Calculated properties

| Compound | Space group | Case | Theory | Remark | Result |
|---|---|---|---|---|---|
| Al4BaPd2Y | Amm2 | - | DFT (r2SCAN) | - | shortest Pd–Al distance 2.52 angstrom; shortest Y–Pd distance 3.02 angstrom; shortest Ba–Pd distance 3.04 angstrom |
| Fe3Ga2 | R-3m | - | DFT (r2SCAN) | - | net spin moment 1.3 μB/atom |
| NaCaP | P4/nmm | (111) surface | DFT (r2SCAN) | - | surface energy σ 0.6 J/m² |
| Br2Lu2Pb | R-3m | - | r²SCAN+rVV10 | - | conduction-band density-of-states effective mass 1.5 m_e; electron effective density of states (Nc) at 300 K 4.4e+19 per cm³; energy of the next conduction band above the lowest one 1.41 eV; mh* 0.69 m_e; hole density-of-states effective mass 1.7 m_e; NV (300 K) 5.7e+19 per cm³ |
| Fe4Ge2Si2Ti3 | Immm | - | r²SCAN+SOC | - | spin magnetisation 0.59 T |
| 10H-silicon carbide | P3m1 | at 300 K | DFT (r2SCAN) | - | frequency below which phonons contribute 50% of κL in 100 nm grains 299 1/cm; frequency below which phonons contribute 90% of κL in 100 nm grains 463 1/cm |
| FeIrPdRh | P4mm | - | DFT (r2SCAN) | - | absolute local spin moment on Fe including SOC 3.22 μB; absolute local spin moment on Rh including SOC 0.45 μB |
| AlB2Fe2 MAB phase | - | dilute Nb dopant | DFT (r2SCAN) | it replaces Fe; with a chemical potential of -0.69 eV for the replaced atom | solution enthalpy referenced to the pure solute element -0.05 eV |
| film of AgTcO4(112) [I4_1/a] on Ta2O5(111) [C2/c] | - | - | r²SCAN+rVV10 with HSE06 band edges | - | ΔEv (AgTcO4 relative to Ta2O5) -0.10 eV; ΔEc (AgTcO4 relative to Ta2O5) -2.27 eV |
| Ga5HfPt | P4/mmm | - | DFT (r2SCAN) | - | ε″ (interband, 3 eV) 18; ε″ (interband, 5 eV) 10 |
| Co6Ni5Rh | Cmmm | - | DFT (r2SCAN) | - | elastic constant C11 247 GPa; elastic constant C12 241 GPa; elastic constant C13 148 GPa; elastic constant C22 273 GPa; elastic constant C23 177 GPa; elastic constant C33 327 GPa |
| AgAlCd2S4 | I-42m | Cd antisite on the Al site, in the growth that favours it most | r²SCAN with HSE06 band edges | further charges may be stable | charge-state +1 formation energy (EF at the VB maximum) 1.66 eV; charge-state 0 formation energy (EF at the VB maximum) 1.32 eV; charge-state -1 formation energy (EF at the VB maximum) 1.96 eV |
| tetragonal erbium pyrogermanate | - | Ge antisite on the Er site, in the growth that favours it most | r²SCAN with HSE06 band edges | further charges may be stable | charge-state +1 formation energy (EF at the VB maximum) -1.39 eV; charge-state 0 formation energy (EF at the VB maximum) 2.12 eV; charge-state -1 formation energy (EF at the VB maximum) 5.48 eV |
| Nb2O6V | P4_2/mnm | - | r²SCAN+U+rVV10 | - | atomic volume 11 Å^3/atom |
| B2Ba4N4O | Cmce | Eu-on-Ba substitution, site 8f at 0 0.19 0.31 | hybrid DFT (HSE06) | further charges may be stable | transition level ε(1+/0) measured from the VBM 1.77 eV; transition level ε(1+/0) measured down from the CBM 2.23 eV; transition level ε(0/1-) measured from the VBM 3.87 eV; transition level ε(0/1-) measured down from the CBM 0.14 eV |
| B3N8P3 | P-4 | - | hybrid DFT (HSE06) | - | net spin moment 0.0 μB/atom |